DFT results

With rev-vdW-DF2, we obtain for MnP-type iron(III) phosphide (remark: not the ground state) a magnetic moment per formula unit of 0.35 μB.
Calculations on Pt₂KF₁₁ [Ibam, orthorhombic] with r²SCAN yield a magnetic moment per formula unit of 2.00 μB.